Simulation summary

tungstenite (WS₂) (P6₃/mmc, No. 194), Ta_W defect, in the growth limit that most favours this defect / r2SCAN+rVV10 with HSE06 band edges / formation energy with Fermi level at valence band top (charge 0) 0.12 eV / formation energy with Fermi level at valence band top (charge -1) 0.22 eV
Sr3Ca2LaTe6 (C2/m) / r2SCAN+rVV10 / states at the Fermi level 0.23 per eV per atom
cubic NdSe(100) on a half-Heusler TmNiSb(110) substrate / r2SCAN+rVV10 (remark: this method failed a lab check: work of separation) / work of separation 1.54 J/m²
melt-quenched amorphous 70.8Ta₂O₅-17.9La₂O₃-11.3ZnO (mol%) / r2SCAN+rVV10 (remark: a learned potential made the glass) / density 7.425 g/cm³ / Young's modulus 79.805 GPa / mean coordination of the cations 5.956 / mean bond length 2.099 Å / formation energy -3.128 eV/atom